{"formula": "ordered In0.75Ga0.25Sb0.25As0.75", "sg": "Amm2, orthorhombic", "xc": "r²SCAN+rVV10", "unit cell volume (16 atoms) [Å³]": 451.2, "volume per atom [Å³]": 28.20}